DFT results

Formula; Symmetry; Theory; Remark; Result
B6Hf2Th; P6/mmm; r2SCAN; -; unit cell volume (9 atoms) 99.18 Å³
Pd2SbTe3; P-3m1; r2SCAN; -; unit cell volume (12 atoms) 295.6 Å³
In2Ir3MgRu3Sn3; Imm2; PBEsol; -; unit cell volume (24 atoms) 385.8 Å³
Cu4La13Mg4Sm3; R3m; r2SCAN; -; "unit cell volume (hexagonal axes) 2227 Å³; number of formula units Z 3; volume per atom 30.93 Å³"
AgCu3Al6; P3m1; PBEsol; -; "unit cell volume (10 atoms) 152.4 Å³; volume per atom 15.24 Å³"
GdH4Y2; P3m1; r2SCAN; -; "unit cell volume 107.6 Å³; number of formula units Z 1"
RuTi3; Pm-3n; PBEsol; -; unit cell volume (8 atoms) 121.2 Å³
Hf3ScZn8; P3m1; r2SCAN; -; "unit cell volume 194.8 Å³; number of formula units Z 1"
CaSe2; I4/mcm; r2SCAN; -; unit cell volume (12 atoms) 295.8 Å³
As6BGa3In2; Pmm2; r2SCAN+SOC; -; "unit cell volume 274.6 Å³; number of formula units Z 1"
LiSiSr2; Amm2; r2SCAN; -; "unit cell volume 253.3 Å³; number of atoms in the cell 8; volume per atom 31.67 Å³"
Ag5BiSe4; P2/c; r2SCAN+D4; -; "unit cell volume 450.0 Å³; number of formula units Z 2"
AgAuNi2; C2/m; PET-OMat-S (machine-learned potential); -; unit cell volume (8 atoms) 115.1 Å³
NbPt3SSe7; Pm; r2SCAN+D3(BJ)-ATM; doubtful: it relaxed to a cell whose proportions differ from the given one's by over 8%; unit cell volume (Z = 1) 264.4 Å³
magnesium tungstate; C2/c; LDA; -; "unit cell volume 268.4 Å³; number of formula units Z 4"
Cs3CuS; P63/mmc; SevenNet-l3i5 (machine-learned potential); -; "unit cell volume 479.5 Å³; number of atoms in the cell 10; volume per atom 47.95 Å³"
RbP2N3S; Pma2; r2SCAN+rVV10; -; unit cell volume (Z = 2) 220.2 Å³
BaHf2O6Sr; P4/mmm; r2SCAN; -; "unit cell volume (10 atoms) 141.6 Å³; volume per atom 14.16 Å³"
CdCu2ZnO4; P-42m; r2SCAN; -; "unit cell volume 92.13 Å³; number of formula units Z 1; volume per atom 11.52 Å³"
Zr2Cd3; I4/mmm; PBEsol; -; "unit cell volume 209.0 Å³; number of formula units Z 2"
TaZrCN; R3m; PBEsol; -; unit cell volume (hexagonal axes, Z = 3) 137.2 Å³
corundum-type chromia; -; HSE06; -; "unit cell volume (hexagonal axes, 30 atoms) 288.3 Å³; volume per atom 9.610 Å³"
Ag2HgGeS2Te2; Fmm2; SevenNet-0 (machine-learned potential); doubtful: it relaxed to a cell whose proportions differ from the given one's by over 8%; "unit cell volume 907.6 Å³; number of atoms in the cell 32; volume per atom 28.36 Å³"
Li4GeO4; Cmcm; vdW-DF; -; "unit cell volume 377.8 Å³; number of formula units Z 4; volume per atom 10.50 Å³"
Ir3PdY4; P4/mmm; PET-OMat-S (machine-learned potential); -; "unit cell volume 164.1 Å³; number of atoms in the cell 8"
Br6MgNb; P-31c; r2SCAN+rVV10; -; "unit cell volume 467.7 Å³; number of atoms in the cell 16"
Al2NiRh; Fm-3m; HSE06; -; "unit cell volume 200.9 Å³; number of atoms in the cell 16"
ClCsINa; P4/mmm; PBE; -; "unit cell volume 181.7 Å³; number of formula units Z 1"
orthorhombic perovskite scandium aluminate; -; PBE0; -; unit cell volume (20 atoms) 185.0 Å³
rock-salt VO; Fm-3m; SCAN; "not the ground state; doubtful"; "unit cell volume (Z = 4) 72.99 Å³; volume per atom 9.124 Å³"
NaBi3O6; C2/m; rev-vdW-DF2; -; "unit cell volume 367.2 Å³; number of formula units Z 2"
CoFeNi3Pt3; C2/m; HSE06; -; unit cell volume (Z = 2) 214.4 Å³